compound	space group	method	result
Zr4Ti4CdAg3	I4mm	SOGGA	cell volume (24 atoms) 446.8 Å³
La4Hg3Ga	R-3m	HSEsol+SOC	unit cell volume (hexagonal axes, Z = 3) 673.4 Å³; volume per atom 28.06 Å³
MoO(HSO4)(SO4)	P21/c	r2SCAN+U+rVV10	unit cell volume (Z = 4) 617.2 Å³; volume per atom 11.87 Å³
Ag3In	Pmm2	PET-MAD-S 1.6 (machine-learned potential)	cell volume V 73.98 Å³; number of atoms in the cell 4
Heusler HfNi2Ga	-	r²SCAN	conventional cell volume 217.6 Å³; number of atoms in the cell 16
KNa2BiF6	R3	r2SCAN+rVV10	cell volume V (hexagonal axes, Z = 3) 461.4 Å³
Ti4NbVSi4	P4/m	GGA-PBEsol	unit cell volume (Z = 1) 146.2 Å³
Ga2PAs	Cm	PET-OMAD-S (machine-learned potential)	conventional cell volume (16 atoms) 341.7 Å³
LiScAl2	Fm-3m	r2SCAN+rVV10	volume of the unit cell (Z = 4) 282.4 Å³; volume per atom 17.65 Å³
Fe3NiSi4	R3	r²SCAN	volume of the unit cell (hexagonal axes) 259.4 Å³; number of atoms in the cell 24
TaRh2	Cmcm	HISS	unit-cell volume (12 atoms) 177.3 Å³; volume per atom 14.77 Å³
wurtzite aluminium antimonide	-	GGA-PBEsol	conventional cell volume 116.4 Å³; number of atoms in the cell 4
Mg2PbCl6	P-31m	GGA-PBEsol	unit cell volume 221.7 Å³; number of formula units Z 1
ScPt7	I4/mmm	r²SCAN	unit-cell volume 248.8 Å³; number of formula units Z 2; volume per atom 15.55 Å³
hexagonal close-packed ruthenium metal	-	WC	volume of the conventional unit cell 26.94 Å³; number of atoms in the cell 2
LiIr	P-6m2	vdW-DF-cx	unit cell volume (Z = 1) 26.51 Å³; volume per atom 13.26 Å³
Hf2ZrGe3Sb2Te	P4/nmm	r2SCAN+rVV10	volume of the conventional unit cell 382.0 Å³; number of formula units Z 2
TbVO3	Pnma	r2SCAN+U	volume of the conventional unit cell 227.0 Å³; number of formula units Z 4
InGa4N2As3	R3m	N12	unit cell volume (hexagonal axes) 561.7 Å³; number of atoms in the cell 30
Ti2V2CN	Imm2	SG4	volume of the unit cell (Z = 2) 141.1 Å³
Ti2MnIn	P4/mmm	r²SCAN	volume of the conventional unit cell 127.9 Å³; number of formula units Z 2
Cu2Zn3O5	R3m	MACE-MPA-0 (machine-learned potential)	volume of the unit cell (hexagonal axes, Z = 3) 364.5 Å³
Ta3Cr	P4/mmm	HSE	unit-cell volume (4 atoms) 65.90 Å³
CsYZn2Po4	P-3m1	r²SCAN	cell volume 297.4 Å³; number of atoms in the cell 8